Calculated properties

Crystal; Space group; Method; Result
Ag1 In1 Sn2; P6̄m2; PBEsol; "unit-cell volume 203.2 Å³; number of atoms in the cell 8; volume per atom 25.40 Å³"
C1 Ir1 V2; R3m; r²SCAN; "unit-cell volume (hexagonal axes, 12 atoms) 136.6 Å³; volume per atom 11.38 Å³"
Ca3V2O8; C2/m; HSE06; "unit-cell volume 340.6 Å³; number of formula units Z 2; volume per atom 13.10 Å³"
As2 Co2 Cu1 O8; P1̄; r²SCAN; "unit-cell volume (Z = 1) 155.7 Å³; volume per atom 11.97 Å³"
Cu₃N (copper nitride); P6₃22; PBEsol; "unit-cell volume 86.77 Å³; number of atoms in the cell 8; volume per atom 10.85 Å³"
BiSb3SeS2Te3; Cm; PBE+D3(BJ); unit-cell volume (20 atoms) 566.0 Å³
SrO2; P1; r²SCAN; "unit-cell volume 183.4 Å³; number of atoms in the cell 12"
Co1 Cu1 In1 Sb1; Pmn2₁; LDA; "unit-cell volume 128.9 Å³; number of atoms in the cell 8"
Hf3 S1 Se9 Ti2; P3m1; rVV10; "unit-cell volume 362.9 Å³; number of formula units Z 1"
K₂TeO₃ (potassium tellurite); P3̄; r²SCANh; "unit-cell volume 240.2 Å³; number of formula units Z 2; volume per atom 20.02 Å³"
As2 O6 Sr1; P3̄1m; PBEsol; unit-cell volume (9 atoms) 113.1 Å³
As1 Rb1 S2; Cc; HSE06; unit-cell volume (Z = 4) 536.7 Å³